Calculated properties

Formula  Symmetry  Case  Method  Cutoff frequency for 50% of the phonon heat transport in 100 nm grains [cm-1]  Cutoff frequency for 90% of the phonon heat transport in 100 nm grains [cm-1]
Sr₂Si₅N₈  Pmn2₁  T/K = 600  DFT (r2SCAN)  339  700
SnP₂O₆F₂  P3̄  T/K = 300  r²SCAN+rVV10  68  180
TaMnIrAl  F4̄3m  T/K = 300  DFT (r2SCAN)  101  180
double perovskite Ca₂CrTaO₆  -  T/K = 300  r²SCAN+U  88  281
InPO₄  Pnma  T/K = 300  DFT (r2SCAN)  80  225
YWN₃  C2/c  T/K = 300  DFT (r2SCAN)  68  173
CsV(SO4)2  P-3  at 300 K  r²SCAN+U  85  343
Ba₃Fe₂RhO₉  P6₃mc  T/K = 600  r²SCAN+U  58  229
Y₄CoCr₃O₁₂  P1̄  T/K = 600  r²SCAN+U  90  287
CuCo₂(AsO₄)₂  P1̄  T/K = 300  r²SCAN+U  76  186
CuGa₂AsS₂  I4̄m2  T/K = 600  DFT (r2SCAN)  56  123
ordered Ba₀.₅Ca₀.₅Al₂O₄  Imm2  T/K = 300  DFT (r2SCAN)  123  433
NiCo₂SiO₄  Cm  T/K = 600  r²SCAN+U  71  165
MgGaAlO4  P4122  at 300 K  DFT (r2SCAN)  122  307
Sc₄GeTe₄  C2/m  T/K = 600  r²SCAN+rVV10  56  117
LaNbO₄  I4₁/a  T/K = 300  DFT (r2SCAN)  68  322
La₃AgSiSe₇  P6₃  T/K = 600  DFT (r2SCAN)  38  84
PdTiO₄  Cmmm  T/K = 300  DFT (r2SCAN)  150  304
Be2PN3  Cmc21  at 600 K  DFT (r2SCAN)  271  548
CuCoPtS₄  Imma  T/K = 600  DFT (r2SCAN)  72  171
BaZnTiSe4  P4/nbm  at 600 K  r²SCAN+rVV10  40  103
ordered Rb₀.₅Na₃.₅CoO₃  C2/m  T/K = 300  r²SCAN+U  100  301
AuSbTe  C2/c  at 600 K  r²SCAN+rVV10  33  59
TbSF  P4/nmm  T/K = 600  DFT (r2SCAN)  78  247